First-principles data

compound  symmetry  functional  onset of direct absorption at 1 per μm [eV]  calculated onset above band gap [eV]  onset of direct absorption at 10 per μm [eV]  direct absorption at 589 nm [per μm]  efficiency of an ideal solar cell 0.5 μm thick by direct absorption [%]
Ba₃CaNp₂O₉  C2/m, No. 12  r2SCAN shifted to the HSE06 gap  3.17  0.16  5.09  0.00  2.2
AsBaS₃  P2₁/c, No. 14  r2SCAN+rVV10 shifted to the HSE06 gap  3.35  0.09  3.40  0.00  1.9
C₁₈H₁₄ClN₃  P1̄, No. 2  r2SCAN+rVV10 shifted to the HSE06 gap  2.96  0.10  3.36  0.00  4.6
(NH₄)₂Co[B₆O₇(OH)₆]₂·4H₂O  P1̄, No. 2  r2SCAN+U+rVV10 shifted to the HSE06 gap  6.15  1.01  8.67  0.00  0.0
BBaF₆In  P1, No. 1  r2SCAN shifted to the HSE06 gap  5.07  0.55  5.10  0.00  0.0
FeO₁₁V₃Zn₂  P1̄, No. 2  r2SCAN+U shifted to the HSE06 gap  3.51  0.02  4.12  0.00  1.2
I₆InNpTl₂  R3, No. 146  r2SCAN+rVV10 shifted to the HSE06 gap  3.25  0.43  3.89  0.00  1.4
Ag3Zr2F14  P-1  r2SCAN shifted to the HSE06 gap  2.99  0.09  3.11  0.00  4.7
SrReH9  P63/mmc  r2SCAN shifted to the HSE06 gap  5.57  0.71  5.97  0.00  0.0
CsRb3W2S8  P-3m1  r2SCAN+rVV10 shifted to the HSE06 gap  2.98  0.10  3.12  0.00  4.5
CeClFI  R3m, No. 160  r2SCAN+rVV10 shifted to the HSE06 gap  4.04  0.02  5.91  0.00  0.0
GeInO₃  P3̄1m, No. 162  r2SCAN shifted to the HSE06 gap  3.05  0.32  4.39  0.00  3.4